Calculated properties

EuCuSeF (space group P4/nmm)
functional: r2SCAN+U
site-averaged Eu spin moment (incl. induced contributions): 6.99 μ_B